DFT-r2SCAN predicts that Y2Zr6N7 (Fm-3m, No. 225) (spin-orbit: if heavy) has a logarithmic mean energy of the phonons that couple in r2SCAN, with any correction for spin-orbit coupling of 30.5 meV, a London penetration depth without defects in r2SCAN, with any correction for spin-orbit coupling of 61 nm, a coherence length without defects in r2SCAN, with any correction for spin-orbit coupling of 119 nm, a spread of the superconducting gap over the Fermi surface in r2SCAN, with any correction for spin-orbit coupling of 31 % and a product of λ and the phonons' mean square energy in r2SCAN, with any correction for spin-orbit coupling of 781 meV².